Computed values

| Formula | Symmetry | System | Method | Mean lattice thermal conductivity at 300 K by the Boltzmann equation in r2SCAN, with one element's mass changed [W/(m K)] | Lattice thermal conductivity in its best direction at 300 K by the Boltzmann equation in r2SCAN, with one element's mass changed [W/(m K)] | Lattice thermal conductivity in its worst direction at 300 K by the Boltzmann equation in r2SCAN, with one element's mass changed [W/(m K)] | Ratio of the best direction's lattice thermal conductivity to the worst's at 300 K by the Boltzmann equation in r2SCAN, with one element's mass changed | Mean lattice thermal conductivity with one isotope of each element at 300 K by the Boltzmann equation in r2SCAN, with one element's mass changed [W/(m K)] | Mean width of the phonons, as a share of their frequency, at 300 K by the Boltzmann equation in r2SCAN, with one element's mass changed [%] |
|---|---|---|---|---|---|---|---|---|---|
| B20 RuSi | - | temperature: 300, grain: 50, mass of: Si, mass: 72.6 | Boltzmann equation in r2SCAN, with Si's mass set to 72.6 | 11.23 | 11.23 | 11.23 | 1.00 | 11.73 | 0.54 |
| tetragonal BeZnSi2N4 | I-4, No. 82 | temperature: 300, mass of: Zn, mass: 28.0 | Boltzmann equation in r2SCAN, with Zn's mass set to 28 | 77.86 | 88.80 | 72.40 | 1.23 | 81.59 | 0.34 |